DFT results

Zn4Hg4S7Se (space group P3m1, no. 156) | r²SCAN+D3(BJ) | volume of the conventional unit cell 363.1 Å³ | number of formula units Z 1 | volume per atom 22.69 Å³
B2AsP (space group P-4m2, no. 115) | DFT (r2SCAN) | volume of the conventional unit cell (Z = 1) 50.55 Å³ | volume per atom 12.64 Å³
Ge2SbAsTe5 (space group P3m1) | rev-vdW-DF2 | volume of the conventional unit cell (Z = 1) 259.6 Å³ | volume per atom 28.84 Å³
Hf6Ge (space group Cmcm, no. 63) | DFT (r2SCAN) | volume of the conventional unit cell (Z = 4) 598.1 Å³
InAgAuNi (space group F-43m, no. 216) | MACE-MPA-0 (machine-learned potential) | volume of the conventional unit cell (16 atoms) 269.8 Å³
Zn5Sr (space group P6/mmm, no. 191) | PET-OMat-S (machine-learned potential) | volume of the conventional unit cell (Z = 1) 114.6 Å³
ordered Na0.25Li0.75F (space group Pm-3m, no. 221) | DFT-PBEsol | volume of the conventional unit cell 75.33 Å³ | number of atoms in the cell 8
ZnHg2PbS4 (space group I-42m, no. 121) | DFT-PBEsol | volume of the conventional unit cell (Z = 2) 407.0 Å³ | volume per atom 25.44 Å³
CdNaAs (space group P-6m2, no. 187) | DFT (LDA) | volume of the conventional unit cell 74.18 Å³ | number of atoms in the cell 3
Ge2Sb2Te5 (space group P3m1, no. 156) | r²SCAN+D4 | volume of the conventional unit cell (Z = 1) 275.4 Å³
Ra2CaSeO6 (space group Fm-3m) | DFT (r2SCAN) | volume of the conventional unit cell 578.0 Å³ | number of formula units Z 4 | volume per atom 14.45 Å³
Zn4B6O13 (space group I-43m, no. 217) | r²SCAN+rVV10 | volume of the conventional unit cell 413.1 Å³ | number of atoms in the cell 46
ZnTe (space group F-43m) | r²SCAN+rVV10 | volume of the conventional unit cell (Z = 4) 225.0 Å³
AuMgSb (space group F-43m, no. 216) | PET-OMAD-S (machine-learned potential) | volume of the conventional unit cell 268.7 Å³ | number of atoms in the cell 12
Zn12Ag3Ti (space group P4/mmm, no. 123) | DFT (r2SCAN) | volume of the conventional unit cell 236.6 Å³ | number of atoms in the cell 16
ordered CoAl0.75Ga1.25 (space group P-43m, no. 215) | BEEF-vdW | volume of the conventional unit cell (12 atoms) 183.2 Å³